Calculated properties

cobalt iridium phosphide (CoIrP) (F4̄3m, cubic) by r2SCAN => bare intraband plasma frequency ħω_p 6.73 eV, lowest-energy plasmon 22.76 eV, negative of the ratio of the real to the imaginary part of the permittivity at 633 nm 0.01, solar-weighted absorptance of an optically thick sample 40 %, fraction of daylight transmitted by a 10-nm-thick film 26 %, average imaginary part of the interband relative permittivity (800–2500 nm) 13
LaNiPdAl (P63mc) by r2SCAN => bare intraband plasma frequency ħω_p 4.64 eV, minimum principal-axis bare plasma energy ħω_p,min 3.72 eV, lowest-energy plasmon 12.47 eV, solar-weighted absorptance of an optically thick sample 40 %, fraction of daylight transmitted by a 10-nm-thick film 28 %, spectral width of the hyperbolic regime 0.00 eV
intermetallic Ta₂NbRu₃ (Pmma, orthorhombic) by r2SCAN => bare intraband plasma frequency ħω_p 4.30 eV, minimum principal-axis bare plasma energy ħω_p,min 2.65 eV, lowest-energy plasmon 15.04 eV, solar-weighted absorptance of an optically thick sample 41 %, fraction of daylight transmitted by a 10-nm-thick film 14 %, spectral width of the hyperbolic regime 0.00 eV
intermetallic BaSrLa₂Ir (P4/mmm, tetragonal) by r2SCAN => bare intraband plasma frequency ħω_p 2.50 eV, minimum principal-axis bare plasma energy ħω_p,min 2.29 eV, lowest-energy plasmon 9.74 eV, negative of the ratio of the real to the imaginary part of the permittivity at 633 nm 0.07, solar-weighted absorptance of an optically thick sample 46 %, fraction of daylight transmitted by a 10-nm-thick film 30 %
PrScGe (I4/mmm) by r2SCAN => bare intraband plasma frequency ħω_p 2.18 eV, minimum principal-axis bare plasma energy ħω_p,min 1.49 eV, lowest-energy plasmon 13.92 eV, solar-weighted absorptance of an optically thick sample 54 %, fraction of daylight transmitted by a 10-nm-thick film 29 %, spectral width of the hyperbolic regime 0.00 eV
intermetallic YScCu₂Ga₂ (P3̄m1, trigonal) by r2SCAN => bare intraband plasma frequency ħω_p 4.05 eV, minimum principal-axis bare plasma energy ħω_p,min 3.88 eV, lowest-energy plasmon 13.76 eV, negative of the ratio of the real to the imaginary part of the permittivity at 633 nm 0.50, solar-weighted absorptance of an optically thick sample 44 %, fraction of daylight transmitted by a 10-nm-thick film 40 %
BiY₆As₃P₂ (C2/m, monoclinic) by r2SCAN+rVV10 => bare intraband plasma frequency ħω_p 1.89 eV, minimum principal-axis bare plasma energy ħω_p,min 1.83 eV, lowest-energy plasmon 16.12 eV, solar-weighted absorptance of an optically thick sample 63 %, fraction of daylight transmitted by a 10-nm-thick film 41 %, spectral width of the hyperbolic regime 0.00 eV
intermetallic MgAg₄Zn₃ (P4/mmm, tetragonal) by r2SCAN => bare intraband plasma frequency ħω_p 8.89 eV, minimum principal-axis bare plasma energy ħω_p,min 8.69 eV, lowest-energy plasmon 7.52 eV, negative of the ratio of the real to the imaginary part of the permittivity at 633 nm 2.4, solar-weighted absorptance of an optically thick sample 18 %, fraction of daylight transmitted by a 10-nm-thick film 41 %
LaRhGe2Si (I4mm) by r2SCAN => bare intraband plasma frequency ħω_p 4.39 eV, minimum principal-axis bare plasma energy ħω_p,min 4.34 eV, lowest-energy plasmon 15.60 eV, solar-weighted absorptance of an optically thick sample 44 %, fraction of daylight transmitted by a 10-nm-thick film 21 %, spectral width of the hyperbolic regime 0.00 eV
Ca4CuIn12 (Im-3m) by r2SCAN => bare intraband plasma frequency ħω_p 5.28 eV, lowest-energy plasmon 11.52 eV, negative of the ratio of the real to the imaginary part of the permittivity at 633 nm 1.4, solar-weighted absorptance of an optically thick sample 20 %, fraction of daylight transmitted by a 10-nm-thick film 23 %, average imaginary part of the interband relative permittivity (800–2500 nm) 64
PtLaSiN (P4/nmm, tetragonal) by r2SCAN => bare intraband plasma frequency ħω_p 3.50 eV, minimum principal-axis bare plasma energy ħω_p,min 3.42 eV, lowest-energy plasmon 14.40 eV, solar-weighted absorptance of an optically thick sample 61 %, fraction of daylight transmitted by a 10-nm-thick film 49 %, spectral width of the hyperbolic regime 0.00 eV
intermetallic LaSn (Cmmm, orthorhombic) by r2SCAN => bare intraband plasma frequency ħω_p 3.40 eV, minimum principal-axis bare plasma energy ħω_p,min 3.11 eV, lowest-energy plasmon 12.57 eV, negative of the ratio of the real to the imaginary part of the permittivity at 633 nm 0.05, solar-weighted absorptance of an optically thick sample 43 %, fraction of daylight transmitted by a 10-nm-thick film 23 %